Calculated properties

Calculations on FrTcO4 (I41/amd) with DFT-r2SCAN yield an energy above hull of 0.0 meV/atom, a density of 4.84 g/cm³ and a formation energy with spin-orbit coupling of -1.829 eV/atom.